Simulation summary

Task: estimate the r²SCAN result for La2PdCuGe2 (P-6m2).
Answer: L* (CIELAB colour) 67, a* 15, yellowness (b*) 0.00 and C*_ab 15

Q: What does r²SCAN+rVV10 give for K2DyTmSe4 (P2/m)?
A: The minimum Tm–Se interatomic distance is 2.84 Å, the minimum Dy–Se interatomic distance is 2.86 Å and the minimum K–Se interatomic distance is 3.25 Å.

Q: What does r²SCAN give for F6 Na1 Rb2 Tl1 (Fm3̄m, No. 225)?
A: The energy offset between the first and second valence bands is 0.00 eV.

Q: What does HSE give for Be4 S3 Se1 (P4̄3m, No. 215)?
A: The computed min. direct gap is 3.57 eV and the bandgap calculated with spin–orbit coupling (SOC) is 3.49 eV.

Q: What does r²SCAN+rVV10 with HSE06 band edges give for Hf₃Te₂(001)/ZnSe(100) (remark: this method failed a lab check: a barrier's change between two metals on one substrate)?
A: The electron Schottky barrier is 1.29 eV and the hole Schottky barrier is 1.05 eV.

Task: estimate the r²SCAN+rVV10 result for Cd1 Se2 Zn1 (R3m, No. 160) (calculated at 300 K).
Answer: lattice contribution to the thermal conductivity along a within one grain of size 100 nm 3.5 W/m-K, grain-interior phonon thermal conductivity parallel to b at 100 nm grain size 3.5 W/m-K and lattice contribution to the thermal conductivity along c within one grain of size 100 nm 2.7 W/m-K

Task: estimate the r²SCAN result for YCu2P2 (P-3m1).
Answer: (ρλ)_max (worst transport axis) 12.9 ×10⁻¹⁶ Ω m²

Q: What does r²SCAN give for Co1 Pd1 V1 (C2/m, No. 12)?
A: The maximum integrated spin magnetization within an atomic sphere is 1.59 μ_B.